Computed values

1. Cs2Ba4Hf3Ta2O16 (space group I4/mmm, #139): DFT (r2SCAN) cell volume V 834.8 Å³, number of atoms in the cell 54, volume per atom 15.46 Å³